Computed values

Within r²SCAN+rVV10 with HSE06 band edges, the trigonal BaMg₂Sb₂(0001)/trigonal La₂O₂S(0001) heterojunction, lattice match 2 is found to have a valence offset (film less substrate) of 2.73 eV and a conduction offset (film less substrate) of -0.186 eV.

the SnSe(100) [Pnma]/cubic InSb(111)A heterojunction was studied in r²SCAN+rVV10 with HSE06 band edges, where its valence offset (film less substrate) equals -0.498 eV.

the rock-salt MgO(100)/trigonal CaMg₂As₂(0001) heterojunction, lattice match 2 was studied in r²SCAN+rVV10 with HSE06 band edges, where its valence offset (film less substrate) equals -3.48 eV and its conduction offset (film less substrate) equals 1.37 eV.

the orthorhombic BaTiO₃(100)/hexagonal WSe₂(0001) heterojunction, lattice match 2 was studied in r²SCAN+rVV10 with HSE06 band edges, where its valence offset (film less substrate) equals -2.09 eV and its conduction offset (film less substrate) equals 0.0136 eV.

Within r²SCAN+rVV10 with HSE06 band edges, the cubic MgSe₂(100)/cubic GaN(100) heterojunction is found to have a valence offset (film less substrate) of 1.67 eV and a conduction offset (film less substrate) of 1.33 eV.

the trigonal BaZnO₂(011̄2)/tetragonal AgInS₂(101) heterojunction was studied in r²SCAN+rVV10 with HSE06 band edges, where its valence offset (film less substrate) equals -1.19 eV and its conduction offset (film less substrate) equals 1.33 eV.

the rhombohedral KLaO₂(0001)/tetragonal CuGaS₂(101) heterojunction was studied in r²SCAN+rVV10 with HSE06 band edges, where its valence offset (film less substrate) equals 1.35 eV and its conduction offset (film less substrate) equals 4.30 eV.

Within r²SCAN+rVV10, I-42d MgSiAs2(101) on I-42d ZnSnP2(101), fit 2 (remark: not checked against measurements) is found to have a valence offset (film less substrate) of -0.17 eV and a conduction offset (film less substrate) of -0.02 eV.

the cubic SrF₂(110)/cubic Ho₂O₃(110) heterojunction was studied in r²SCAN+rVV10 with HSE06 band edges (remark: 4f levels left out), where its valence offset (film less substrate) equals -3.05 eV and its conduction offset (film less substrate) equals 0.48 eV.

the cubic CaTe(100)/cubic BeSe(100) heterojunction was studied in r²SCAN+rVV10 with HSE06 band edges, where its valence offset (film less substrate) equals 0.111 eV and its conduction offset (film less substrate) equals -1.20 eV.

the rhombohedral CaCN₂(011̄2)/antifluorite Mg₂Si(110) heterojunction was studied in r²SCAN+rVV10 with HSE06 band edges, where its valence offset (film less substrate) equals -2.12 eV and its conduction offset (film less substrate) equals 2.20 eV.

Within r²SCAN+rVV10 with HSE06 band edges, the tetragonal KInTe₂(110)/cubic Si(100) heterojunction is found to have a valence offset (film less substrate) of -1.04 eV and a conduction offset (film less substrate) of -0.549 eV.